Pa2Ir2Sn (P4/mbm) by r2SCAN -> volume of the unit cell 213.6 Å³, number of formula units Z 2, volume per atom 21.36 Å³